MoCrW2O12 in Cm / r²SCAN+rVV10 / cell volume V: 385.4 Å³ / number of atoms in the cell: 32
Cu4Sr2Ba in Immm / PET-OMat-S (machine-learned potential) / volume of the conventional unit cell: 376.0 Å³ / number of atoms in the cell: 14 / volume per atom: 26.86 Å³
B7P2AsSb4 in R3m / PET-MAD-S 1.6 (machine-learned potential) / unit cell volume (hexagonal axes): 653.7 Å³ / number of atoms in the cell: 42
ferroelectric lithium metatantalate in R3c / MACE-MPA-0 (machine-learned potential) / unit cell volume (hexagonal axes, Z = 6): 326.0 Å³
Sr5Nb4O15 in P-3m1 / DFT-HSE06 / cell volume (Z = 1): 318.4 Å³
PtTeO4 in P42/m / DFT-r2SCAN / unit cell volume: 192.1 Å³ / number of formula units Z: 2
zinc tin diphosphide (ZnSnP2) in P-4m2 / DFT-r2SCAN / unit cell volume: 90.30 Å³ / number of atoms in the cell: 4 / volume per atom: 22.57 Å³
zircon-type lutetium orthophosphate / r²SCAN+rVV10 / volume of the conventional unit cell (Z = 4): 272.4 Å³ / volume per atom: 11.35 Å³
NbY2N3 in Immm / DFT-r2SCAN / volume of the unit cell (Z = 2): 155.6 Å³
Al3Pd2La in P6/mmm / DFT-r2SCAN / volume of the conventional unit cell: 111.8 Å³ / number of atoms in the cell: 6 / volume per atom: 18.64 Å³
Te3Se5 in Pm-3m / PBE+D3 / cell volume V (Z = 1): 208.7 Å³
GaRu2V in Fm-3m / SevenNet-l3i5 (machine-learned potential) / unit cell volume: 219.1 Å³ / number of formula units Z: 4
In3GaP4O16 in C2 / DFT-PBEsol / unit cell volume: 455.8 Å³ / number of formula units Z: 2
GeSiC2 in P-6m2 / DFT (LDA) / unit cell volume: 57.62 Å³ / number of atoms in the cell: 4
GaHg2AuSe3S in Cm / DFT-r2SCAN / unit cell volume: 416.4 Å³ / number of formula units Z: 2
GaHg2CuTe3S in Cm / DFT-PBEsol / volume of the conventional unit cell (16 atoms): 449.1 Å³